[r²SCAN] marcasite-type osmium diphosphide: r2SCAN BTE coherent share of κ_lat at 300 K = 0.0 %, lattice thermal conductivity anisotropy κ_max/κ_min at 300 K (r2SCAN) = 1.1, r2SCAN phonon thermal conductivity κ_ph in the direction of poorest heat conduction at 300 K = 37.71 W m⁻¹ K⁻¹, mean phonon Γ/ω (r2SCAN, 300 K) = 0.5 %, lattice thermal conductivity along the most conductive direction at 300 K (BTE, r2SCAN) = 40.40 W m⁻¹ K⁻¹, phonon MFP at 50% of cumulative κ_L at 300 K from the Boltzmann transport equation with r2SCAN = 172.7 nm
[Boltzmann equation in r2SCAN] yttrium aluminum garnet (YAG): r2SCAN BTE coherent share of κ_lat at 300 K = 11 %, r2SCAN direction-averaged lattice thermal conductivity κ_L at 300 K = 9.6 W m⁻¹ K⁻¹, ratio of maximum to minimum directional lattice thermal conductivity at 300 K from the Boltzmann transport equation with the r2SCAN functional = 1.00, r2SCAN BTE phonon thermal conductivity κ_ph in the direction of poorest heat conduction at 300 K = 9.58 W m⁻¹ K⁻¹, average frequency-normalised phonon linewidth at 300 K (Boltzmann transport, r2SCAN) = 1.2 %; vs observed: thermal conductivity 10 W/(m K) (YAG)
[r²SCAN] alpha-PbO2-type SnO2 (Pbcn): r2SCAN BTE coherent share of κ_lat at 300 K = 1 %, lattice thermal conductivity anisotropy κ_max/κ_min at 300 K (r2SCAN) = 1.3, r2SCAN phonon thermal conductivity κ_ph in the direction of poorest heat conduction at 300 K = 24.66 W m⁻¹ K⁻¹, mean phonon Γ/ω (r2SCAN, 300 K) = 0.7 %, lattice thermal conductivity along the most conductive direction at 300 K (BTE, r2SCAN) = 31.09 W m⁻¹ K⁻¹, phonon MFP at 50% of cumulative κ_L at 300 K from the Boltzmann transport equation with r2SCAN = 94.3 nm
[Boltzmann equation in r2SCAN] Li8TiS6 (P63cm): r2SCAN BTE coherent share of κ_lat at 300 K = 10 %, r2SCAN direction-averaged lattice thermal conductivity κ_L at 300 K = 3.7 W m⁻¹ K⁻¹, ratio of maximum to minimum directional lattice thermal conductivity at 300 K from the Boltzmann transport equation with the r2SCAN functional = 1.15, r2SCAN BTE phonon thermal conductivity κ_ph in the direction of poorest heat conduction at 300 K = 3.33 W m⁻¹ K⁻¹, average frequency-normalised phonon linewidth at 300 K (Boltzmann transport, r2SCAN) = 2.5 %
[Boltzmann equation in r2SCAN] trirutile zinc tantalate: r2SCAN BTE coherent share of κ_lat at 300 K = 16 %, r2SCAN direction-averaged lattice thermal conductivity κ_L at 300 K = 4.3 W m⁻¹ K⁻¹, ratio of maximum to minimum directional lattice thermal conductivity at 300 K from the Boltzmann transport equation with the r2SCAN functional = 1.16, r2SCAN BTE phonon thermal conductivity κ_ph in the direction of poorest heat conduction at 300 K = 3.89 W m⁻¹ K⁻¹, average frequency-normalised phonon linewidth at 300 K (Boltzmann transport, r2SCAN) = 4.2 %
[r²SCAN] PbMg(CO3)2 (R-3): r2SCAN BTE coherent share of κ_lat at 300 K = 17 %, ratio of maximum to minimum directional lattice thermal conductivity at 300 K from the Boltzmann transport equation with the r2SCAN functional = 1.28, r2SCAN BTE phonon thermal conductivity κ_ph in the direction of poorest heat conduction at 300 K = 1.93 W m⁻¹ K⁻¹, average frequency-normalised phonon linewidth at 300 K (Boltzmann transport, r2SCAN) = 4.4 %, lattice thermal conductivity along the most conductive direction at 300 K (BTE, r2SCAN) = 2.48 W m⁻¹ K⁻¹, phonon MFP at 50% of cumulative κ_L at 300 K from the Boltzmann transport equation with r2SCAN = 10.7 nm
[r²SCAN] double perovskite Sr2ScSbO6 (P21/c): r2SCAN BTE coherent share of κ_lat at 300 K = 15 %, ratio of maximum to minimum directional lattice thermal conductivity at 300 K from the Boltzmann transport equation with the r2SCAN functional = 1.20, r2SCAN BTE phonon thermal conductivity κ_ph in the direction of poorest heat conduction at 300 K = 3.18 W m⁻¹ K⁻¹, average frequency-normalised phonon linewidth at 300 K (Boltzmann transport, r2SCAN) = 2.5 %, lattice thermal conductivity along the most conductive direction at 300 K (BTE, r2SCAN) = 3.82 W m⁻¹ K⁻¹, phonon MFP at 50% of cumulative κ_L at 300 K from the Boltzmann transport equation with r2SCAN = 17.7 nm
[Boltzmann equation in r2SCAN] Sm3(BO3)S3 (P-1): r2SCAN BTE coherent share of κ_lat at 300 K = 8 %, orientation-averaged phonon thermal conductivity at 300 K from r²SCAN Boltzmann transport calculations = 3.22 W m⁻¹ K⁻¹, lattice thermal conductivity anisotropy κ_max/κ_min at 300 K (r2SCAN) = 1.4, r2SCAN phonon thermal conductivity κ_ph in the direction of poorest heat conduction at 300 K = 2.66 W m⁻¹ K⁻¹, mean phonon Γ/ω (r2SCAN, 300 K) = 2.1 %
[Boltzmann equation in r2SCAN] scheelite-type lithium scandium tetrafluoride: r2SCAN BTE coherent share of κ_lat at 300 K = 17 %, r2SCAN direction-averaged lattice thermal conductivity κ_L at 300 K = 5.15 W m⁻¹ K⁻¹, ratio of maximum to minimum directional lattice thermal conductivity at 300 K from the Boltzmann transport equation with the r2SCAN functional = 1.03, r2SCAN BTE phonon thermal conductivity κ_ph in the direction of poorest heat conduction at 300 K = 5.10 W m⁻¹ K⁻¹, average frequency-normalised phonon linewidth at 300 K (Boltzmann transport, r2SCAN) = 3.4 %
[r²SCAN] Mg3Nb6O11 (P-3m1): r2SCAN BTE coherent share of κ_lat at 300 K = 2 %, lattice thermal conductivity anisotropy κ_max/κ_min at 300 K (r2SCAN) = 1.2, r2SCAN phonon thermal conductivity κ_ph in the direction of poorest heat conduction at 300 K = 15.82 W m⁻¹ K⁻¹, mean phonon Γ/ω (r2SCAN, 300 K) = 0.7 %, lattice thermal conductivity along the most conductive direction at 300 K (BTE, r2SCAN) = 19.36 W m⁻¹ K⁻¹, phonon MFP at 50% of cumulative κ_L at 300 K from the Boltzmann transport equation with r2SCAN = 114.1 nm
[r²SCAN] LiTaO2 (P63/mmc): r2SCAN BTE coherent share of κ_lat at 300 K = 0.0 %, ratio of maximum to minimum directional lattice thermal conductivity at 300 K from the Boltzmann transport equation with the r2SCAN functional = 4.46, r2SCAN BTE phonon thermal conductivity κ_ph in the direction of poorest heat conduction at 300 K = 8.23 W m⁻¹ K⁻¹, average frequency-normalised phonon linewidth at 300 K (Boltzmann transport, r2SCAN) = 1.7 %, lattice thermal conductivity along the most conductive direction at 300 K (BTE, r2SCAN) = 36.74 W m⁻¹ K⁻¹, phonon MFP at 50% of cumulative κ_L at 300 K from the Boltzmann transport equation with r2SCAN = 43.3 nm